Simulation summary

formula & space group & method & remark & result \\
\hline
V6SiC3 & P21/m & r²SCAN & - & cell volume 216.2 Å³; number of atoms in the cell 20 \\
Li$_3$DyCuAg$_3$ & P4mm & r²SCAN & - & cell volume (8 atoms) 136.0 Å³ \\
Ti3PbB & Pm-3m & HSE & - & cell volume (Z = 1) 80.23 Å³ \\
Ni$_5$Pd$_3$Ag$_2$ & C2 & r²SCAN & - & cell volume 268.7 Å³; number of formula units Z 2; volume per atom 13.43 Å³ \\
rock-salt titanium nitride & Fm$\bar{3}$m & GGA-PBEsol & - & cell volume 74.61 Å³; number of atoms in the cell 8 \\
FeCoPt2 & Pmmm & MACE-MPA-0 (machine-learned potential) & - & cell volume 55.34 Å³; number of formula units Z 1 \\
Nb$_2$PdNiZn$_2$In$_2$ & P$\bar{4}$m2 & LDA & - & cell volume 124.8 Å³; number of atoms in the cell 8 \\
Ba$_2$Mg$_2$SiGe & Pmc2$_1$ & MACE-MPA-0 (machine-learned potential) & - & cell volume (12 atoms) 343.2 Å³ \\
HfSnS$_4$ & C2/m & rVV10 & - & cell volume 280.7 Å³; number of atoms in the cell 12 \\
Cd$_4$SSe$_3$ & Pm & Stillinger-Weber (force field) & - & cell volume 215.6 Å³; number of formula units Z 1; volume per atom 26.95 Å³ \\
LiHfNO & Pmmn & r²SCAN & - & cell volume (8 atoms) 85.51 Å³; volume per atom 10.69 Å³ \\
RhGeTe$_4$ & Cmc2$_1$ & r2SCAN+rVV10 & - & cell volume (24 atoms) 679.2 Å³ \\
weissbergite (thallium antimony sulfide) & P$\bar{1}$ & B3LYP & it relaxed far from the starting structure & cell volume 538.2 Å³; number of atoms in the cell 16 \\
PbGeSi4 & Cm & PET-OMat-S (machine-learned potential) & - & cell volume (12 atoms) 285.1 Å³; volume per atom 23.76 Å³ \\
ScZrPt$_4$ & F$\bar{4}$3m & PET-OMat-S (machine-learned potential) & - & cell volume (Z = 4) 423.5 Å³ \\
KTlCl$_4$ & I4$_1$/a & r2SCAN+rVV10 & - & cell volume (Z = 4) 707.3 Å³ \\